DFT results

## SnGaZnSb3 (Imm2), T/K = 300
r²SCAN+rVV10 results
cubic anharmonicity of the forces at classical thermal amplitudes as a percentage of the harmonic term: 19
4ph percentage of the scattering rate of heat-carrying modes: 16
off-diagonal contribution to lattice thermal conductivity in percent: 1